Simulation summary

Ag1 Sn1 Y1 in P6_3mc, #186 by DFT (r2SCAN) -> unit cell volume 142.7 Å³, number of atoms in the cell 6
HfC in P63mc by DFT (PBEsol) -> unit cell volume 113.3 Å³, number of atoms in the cell 8, volume per atom 14.16 Å³
B1 aluminum arsenide by SCAN -> volume of the conventional unit cell 145.3 Å³, number of atoms in the cell 8
B2 Ba1 O3 S3 Zr1 in P1, #1 by DFT (r2SCAN) -> cell volume 178.5 Å³, number of formula units Z 1, volume per atom 17.85 Å³
Ba1 Co1 F6 in R-3m, #166 by r2SCAN+U -> unit cell volume (hexagonal axes) 325.2 Å³, number of atoms in the cell 24, volume per atom 13.55 Å³
ordered KTa0.5Nb0.5O3 in P4/mmm, #123 by PET-OMAD-S (machine-learned potential) -> unit cell volume (10 atoms) 126.7 Å³
N3 Ru1 W2 in R32, #155 by DFT (PBEsol) -> unit cell volume (hexagonal axes, 36 atoms) 359.2 Å³
Ti2CGe MAX phase by DFT (r2SCAN) -> cell volume 106.6 Å³, number of atoms in the cell 8
Eu1 Ga1 Si1 Zn2 in I4mm, #107 by PET-OMat-S (machine-learned potential) -> unit-cell volume 190.6 Å³, number of atoms in the cell 10
Fe3 Gd1 O6 in P2_1/c, #14 by DFT (r2SCAN) -> cell volume 884.8 Å³, number of formula units Z 8
Cr1 O2 Sb2 Te3 in I4/mmm, #139 by DFT (r2SCAN) -> unit-cell volume (Z = 2) 343.2 Å³
Na2HgTe2 in I4/mmm by PBEsol+D3(BJ) -> cell volume V (10 atoms) 330.5 Å³
filled skutterudite CeFe4P12 by DFT (PBE) -> cell volume (34 atoms) 472.3 Å³, volume per atom 13.89 Å³
ordered Zn0.5Cd0.5 in Fd-3m, #227 by DFT (r2SCAN) -> cell volume V (16 atoms) 296.9 Å³
Au2 Zr1 in I4/mmm, #139 by vdW-DF2 -> volume of the unit cell (Z = 2) 125.8 Å³
Ba2 Li1 Mg4 O24 P4 Tl1 W2 in C2, #5 by r2SCAN+rVV10 -> unit cell volume (76 atoms) 926.4 Å³
Be1 Na1 P1 in P4/nmm, #129 by DFT (r2SCAN) -> unit cell volume 94.26 Å³, number of atoms in the cell 6, volume per atom 15.71 Å³
Mo2 Nb4 Ru3 in P-3m1, #164 by MACE-MPA-0 (machine-learned potential) -> unit cell volume 145.4 Å³, number of atoms in the cell 9, volume per atom 16.16 Å³
lithium metatitanate (Li2TiO3) in Immm, #71 by r2SCAN+U -> cell volume 102.8 Å³, number of formula units Z 2, volume per atom 8.570 Å³
baryte (barium sulfate) by hybrid DFT (HSE06) -> unit-cell volume 353.3 Å³, number of atoms in the cell 24
La2 O2 Pd1 Sb2 Zn1 in P-4m2, #115 by DFT (PBEsol) -> conventional cell volume 163.6 Å³, number of formula units Z 1, volume per atom 20.46 Å³
Mg1 O2 Sn1 in P4mm, #99 by DFT (LDA) -> cell volume 65.70 Å³, number of formula units Z 1
Al2 Mg1 Te4 in R-3m, #166 by r2SCAN+D3(BJ) -> unit-cell volume (hexagonal axes) 647.1 Å³, number of formula units Z 3
B1 ytterbium monotelluride by AM05 -> unit cell volume 235.1 Å³, number of formula units Z 4